Computed values

* Ni2SnBi in Pmmn: r²SCAN EFG tensor eigenvalue V_zz for Bi 15.6 ×10²¹ V/m², electric field gradient asymmetry η at the bismuth nucleus 0.27, abs(C_Q) for Bi 159 MHz, highest NQR transition frequency for Bi 26.4 MHz
* Ti6In2C in Fm-3m: r²SCAN EFG tensor eigenvalue V_zz for Ti -6.88 ×10²¹ V/m², electric field gradient asymmetry η at the titanium nucleus 0.00, abs(C_Q) for Ti 41.1 MHz, highest NQR transition frequency for Ti 8.81 MHz, EFG tensor eigenvalue V_zz for In 0.00 ×10²¹ V/m², EFG tensor eigenvalue V_zz for C 0.00 ×10²¹ V/m²
* ScHfNiSi2 in C2/m: r²SCAN EFG tensor eigenvalue V_zz for Sc -0.79 ×10²¹ V/m², electric field gradient asymmetry η at the scandium nucleus 0.27, abs(C_Q) for Sc 4.22 MHz, highest NQR transition frequency for Sc 0.897 MHz, EFG tensor eigenvalue V_zz for Hf 12.0 ×10²¹ V/m², electric field gradient asymmetry η at the hafnium nucleus 0.53
* SrCoN3 in Cmcm: r²SCAN EFG tensor eigenvalue V_zz for Sr 3.90 ×10²¹ V/m², electric field gradient asymmetry η at the strontium nucleus 0.43, abs(C_Q) for Sr 28.8 MHz, highest NQR transition frequency for Sr 4.72 MHz, EFG tensor eigenvalue V_zz for Co -1.89 ×10²¹ V/m², electric field gradient asymmetry η at the cobalt nucleus 0.01